Calculated properties

According to r²SCAN+U, RuCo₂Sr₆O₁₂ in C2/m has a density of 5.59 g/cm³.
At the DFT (r2SCAN) level, RuBa₂OF₆ in Cc shows a hole mass (along c) of 0.058 m_e.
At the DFT (r2SCAN) level, Zn₂CdS₃ in Cc (at a temperature of 600 K) shows a median free path (heat carriers) of 98 nm, a median speed (heat carriers) of 2.5 km/s and a median lifetime (heat carriers) of 36 ps.
According to r²SCAN+U shifted to the HSE06 gap, MoPb₂CsF₈ in P1̄ has a refractive index at 589 nm (at 24° from a) of 1.71, a refractive index at 589 nm (at 40° from c) of 1.75 and a refractive index at 589 nm (at 56° from c) of 1.78.
At the derived from HSE06, and from the study of self-trapping (r²SCAN, with the carrier's self-interaction removed), with any spin-orbit correction level, Ruddlesden-Popper TiSr₂O₄ in I4/mmm shows a calculated band gap, with any spin-orbit shift, less the depth of the self-trapped hole's level of 1.93 eV.
According to DFT (r2SCAN), Mn2Pd9Sn in P4/mmm has an elastic constant (C11) of 205 GPa, an elastic constant (C12) of 139 GPa, an elastic constant (C13) of 145 GPa, an elastic constant (C33) of 201 GPa, an elastic constant (C44) of 81.6 GPa and an elastic constant (C66) of 73.0 GPa.
At the DFT (r2SCAN) level, Bi₂Au₂Mg₅ in Cmce shows a width of hyperbolic range of 0.00 eV and a mean interband ε2 from 800 to 2500 nm of 53.
According to DFT (r2SCAN), PtTmSi in Pnma has a colour CIELAB (L*) of 72, a colour CIELAB (a*) of -1, a colour CIELAB (b*) of 5 and a colour CIELAB (C*) of 5.